## BaLu2Ag3 in P4/mmm
DFT-r2SCAN results
volume of the unit cell: 151.6 Å³
number of atoms in the cell: 6
volume per atom: 25.26 Å³

## Rb3SeS4 in C2
r2SCAN+rVV10 results
volume of the unit cell (32 atoms): 953.9 Å³

## RbIn2Te4 in P-1
r2SCAN+rVV10 results
volume of the unit cell (14 atoms): 555.7 Å³

## TiNi8Zn3 in Pmma
DFT-r2SCAN results
volume of the unit cell: 272.9 Å³
number of atoms in the cell: 24

## SrAg5Zn7 in Imm2
DFT-r2SCAN results
volume of the unit cell: 462.5 Å³
number of atoms in the cell: 26

## HgCo2Y2 in P4/mbm
DFT-PBE results
volume of the unit cell (10 atoms): 198.6 Å³
volume per atom: 19.86 Å³

## Al2ScRb3Sb3H3 in R3
DFT-r2SCAN results
volume of the unit cell (hexagonal axes): 1022 Å³
number of atoms in the cell: 36

## Ru6Mo in C2/m
DFT-r2SCAN results
volume of the unit cell: 194.6 Å³
number of atoms in the cell: 14
volume per atom: 13.90 Å³

## V2NbC in Cmcm
DFT-PBEsol results
volume of the unit cell: 185.5 Å³
number of atoms in the cell: 16
volume per atom: 11.59 Å³

## PaCs3O4 in Pmm2
DFT-r2SCAN results
volume of the unit cell: 194.7 Å³
number of atoms in the cell: 8

## MgKSbTe3 in P2_1/m
r2SCAN+rVV10 results
volume of the unit cell: 427.2 Å³
number of atoms in the cell: 12
volume per atom: 35.60 Å³

## AlPdCa in P4/nmm
DFT-PBEsol results
volume of the unit cell (Z = 2): 125.7 Å³
volume per atom: 20.95 Å³

## inverse perovskite PbBa3O
PBEsol+D3 results
volume of the unit cell: 157.3 Å³
number of atoms in the cell: 5
volume per atom: 31.47 Å³

## La2SbO2 in I4/mmm
DFT-r2SCAN results
volume of the unit cell (Z = 2): 231.0 Å³
volume per atom: 23.10 Å³

## Cd3Ti in Pmmn
DFT-PBEsol results
volume of the unit cell (8 atoms): 154.8 Å³

## TaNi6Tl in P4/mmm
DFT (LDA) results
volume of the unit cell (8 atoms): 96.47 Å³

## Ag6Ga in R-3m
DFT-r2SCAN results
volume of the unit cell (hexagonal axes): 359.9 Å³
number of atoms in the cell: 21

## Zr3SiN in Cmcm
DFT-r2SCAN results
volume of the unit cell (20 atoms): 332.2 Å³

## Zr2SiSb3 in P-4m2
DFT-r2SCAN results
volume of the unit cell (6 atoms): 133.1 Å³

## TiW4Ta2 in R-3m
DFT-r2SCAN results
volume of the unit cell (hexagonal axes): 345.1 Å³
number of atoms in the cell: 21

## Pb6GeSn5 in P3m1
DFT-r2SCAN results
volume of the unit cell: 448.9 Å³
number of atoms in the cell: 12
volume per atom: 37.41 Å³

## ZrMo2CN2 in I4mm
DFT-PBEsol results
volume of the unit cell: 129.2 Å³
number of atoms in the cell: 12

## Ba5B3O9I in C222_1
PBE0 results
volume of the unit cell (Z = 4): 1300 Å³

## Ge in R-3m
AM05 results
volume of the unit cell (hexagonal axes): 57.16 Å³
number of atoms in the cell: 3